Simulation summary

r2SCAN gives Sc2SiAs (Cmcm, no. 63) a real part ε1 of the complex permittivity for 633 nm light of 10 and an imaginary permittivity ε″ at 633 nm of 12.
Boltzmann equation in PET-OMat, on a structure that the potential relaxed and DFT didn't predicts that Sr3Ir2O8 (P-6, no. 174) (temperature: 300) (remark: without scattering by spins) has a mean LTC at room temperature (phonon Boltzmann equation, machine-learned force field) of 4.67 W/(m K), a maximum directional lattice thermal conductivity κ_lat at room temperature (BTE with MLIP force constants) of 9.99 W/(m K), a smallest eigenvalue of κ_lat (ML potential, phonon BTE, T = 300 K) of 2.01 W/(m K), a κL,max/κL,min at room temperature (MLIP, BTE) of 4.98, an isotopically pure mean κL at room temperature (MLIP, BTE) of 4.70 W/(m K) and a lattice contribution to the a-axis thermal conductivity at room temperature (MLFF + BTE) of 2.01 W/(m K).
r2SCAN predicts that ordered HfGa0.75Al0.25 (Pmm2, no. 25) has a reflectivity at 450 nm of 38 %, a reflectivity at 550 nm of 43 %, a reflectivity at 633 nm of 47 % and a reflectivity at 650 nm of 49 %.
r²SCAN + SOC gives holes in the valence band of HgSnS (P2_1/m, no. 11) (remark: The undoped crystal's own electrons and holes change the coefficient by 10 μV/K or more up to 10²⁰ per cm³ at 300 K, up to 10²⁰ at 600 K and up to 10²⁰ at 900 K, and the second set's often at heavier doping and lower temperature too. Those values hang on the overlap, and on giving electrons and holes the same relaxation time. r2SCAN can close a real gap. HSE06 gives these bands no gap) a Seebeck coefficient (1e+18 cm⁻³ doping, 600 K) of 49 μV K⁻¹, a Seebeck coefficient (1e+19 cm⁻³ doping, 600 K) of 53 μV K⁻¹, a Seebeck coefficient (1e+20 cm⁻³ doping, 600 K) of 78 μV K⁻¹ and a Seebeck coefficient (1e+21 cm⁻³ doping, 600 K) of 37 μV K⁻¹.